DFT results

Within WC, hexagonal diamond Si in P63/mmc is found to have a unit-cell volume of 81.48 Å³ and a number of atoms in the cell of 4. Within r2SCAN+D3(BJ), orthorhombic In2TeMoO8 in No. 65 is found to have a unit-cell volume (Z = 2) of 292.7 Å³. minium (red lead) was studied in HSE06 hybrid DFT, where its unit-cell volume equals 528.6 Å³, its number of formula units Z equals 4 and its volume per atom equals 18.88 Å³. Within r2SCAN meta-GGA, Cr5Mo2 in I4/mmm is found to have a unit-cell volume (Z = 2) of 176.2 Å³. trigonal calcium magnesium nitride in No. 164 was studied in DFT (PBE), where its unit-cell volume (5 atoms) equals 67.01 Å³. orthorhombic YPt2Au3 in No. 44 was studied in r2SCAN meta-GGA, where its unit-cell volume equals 222.8 Å³ and its number of formula units Z equals 2. GaScO3 in R3m was studied in DFT (PBEsol), where its unit-cell volume (hexagonal axes, 15 atoms) equals 173.5 Å³. Within r2SCAN, at 300 K with vibrations, scheelite-type CaMoO4 in I41/a is found to have a unit-cell volume of 315.6 Å³ and a number of atoms in the cell of 24. Within PET-MAD-S 1.6 (machine-learned potential), Sr4Al3InSn4 in P3m1 is found to have a unit-cell volume of 355.7 Å³, a number of formula units Z of 1 and a volume per atom of 29.65 Å³. Within PET-MAD-S 1.6 (machine-learned potential), trigonal Si2CGe in No. 156 is found to have a unit-cell volume of 60.49 Å³ and a number of formula units Z of 1. Ta2WTi2 in I4mm was studied in PET-OMat-S (machine-learned potential), where its unit-cell volume (Z = 2) equals 172.8 Å³ and its volume per atom equals 17.28 Å³. GaAl3N3As in Pm was studied in HSE06 hybrid DFT, where its unit-cell volume (Z = 1) equals 104.8 Å³. Within HSE06+D3, alpha-AgGaO2 in R-3m is found to have a unit-cell volume (hexagonal axes, Z = 3) of 140.4 Å³ and a volume per atom of 11.70 Å³. tetragonal TiNiPd2 in No. 123 was studied in r2SCAN meta-GGA, where its unit-cell volume equals 54.72 Å³ and its number of atoms in the cell equals 4. rhombohedral Mg13Se7S6 in No. 148 was studied in r2SCAN meta-GGA, where its unit-cell volume (hexagonal axes) equals 1494 Å³ and its number of atoms in the cell equals 78. monoclinic SrSbBr in No. 11 was studied in r2SCAN+rVV10, where its unit-cell volume equals 181.0 Å³ and its number of atoms in the cell equals 6. Within DFT (PBEsol), hexagonal Li6NBi in No. 187 is found to have a unit-cell volume of 119.9 Å³ and a number of formula units Z of 1. Within PET-OMAD-S (machine-learned potential), orthorhombic ZnSiSb2 in No. 33 is found to have a unit-cell volume (16 atoms) of 432.6 Å³. Within SevenNet-0 (machine-learned potential), rhombohedral Sn5SeTe4 in No. 166 is found to have a unit-cell volume (hexagonal axes) of 957.1 Å³ and a number of formula units Z of 3. monoclinic Cd2HgSe2Te in No. 8 was studied in DFT (PBEsol), where its unit-cell volume equals 726.0 Å³ and its number of atoms in the cell equals 24. orthorhombic Ag3Cr2O8 in No. 64 was studied in r2SCAN meta-GGA, where its unit-cell volume (Z = 4) equals 699.4 Å³ and its volume per atom equals 13.45 Å³. tetragonal ZnAlGaSiAs4 in No. 82 was studied in SevenNet-0+D3(BJ) (machine-learned potential), where its unit-cell volume (16 atoms) equals 356.1 Å³. Within HISS, monoclinic Ta2NbCN2 in No. 6 is found to have a unit-cell volume (Z = 1) of 68.61 Å³. Within LAK, CsCl-type CoHf (remark: not the ground state) is found to have a unit-cell volume of 33.40 Å³ and a number of formula units Z of 1. Within PET-OMat-S (machine-learned potential), orthorhombic Sc3Ir2Cu in No. 65 is found to have a unit-cell volume (Z = 2) of 203.8 Å³. Within DFT (PBEsol), antifluorite lithium oxide is found to have a unit-cell volume of 96.06 Å³ and a number of atoms in the cell of 12. monoclinic Cd2AlGa3S8 in No. 5 was studied in r2SCAN meta-GGA, where its unit-cell volume equals 637.4 Å³ and its number of formula units Z equals 2. wolframite-type MgWO4 in P2/c was studied in revPBE, where its unit-cell volume (12 atoms) equals 138.8 Å³ and its volume per atom equals 11.57 Å³. Within r2SCAN meta-GGA, monoclinic Sr5Ge2N6 in No. 15 is found to have a unit-cell volume of 910.0 Å³ and a number of formula units Z of 4. Within r2SCAN+rVV10, rhombohedral GdHBr in No. 166 is found to have a unit-cell volume (hexagonal axes, Z = 6) of 374.6 Å³. Within r2SCAN meta-GGA, hexagonal HfAu6Zn6 in No. 191 is found to have a unit-cell volume of 208.9 Å³ and a number of formula units Z of 1. hexagonal Mg3Y3Au2Ga in No. 189 was studied in DFT (PBEsol), where its unit-cell volume (Z = 1) equals 198.8 Å³.